vanadium dioxide (P1)
functional: r²SCAN+U and HSE06
remark: signs depend on the cell's orientation
piezoelectric strain coefficient (d21): 1.0 pC/N
piezoelectric strain coefficient (d22): -2.5 pC/N
piezoelectric strain coefficient (d23): 3.3 pC/N
piezoelectric strain coefficient (d24): 0.6 pC/N
piezoelectric strain coefficient (d25): 1.5 pC/N
piezoelectric strain coefficient (d26): -9.6 pC/N

a-In₀.₇Si₀.₃O₁.₆₅
functional: r²SCAN+rVV10
remark: a learned potential made the glass
density: 5.508 g/cm³
Young's modulus: 92.791 GPa
mean coordination of the cations: 5.112
mean bond length: 2.031 Å
formation energy: -2.172 eV/atom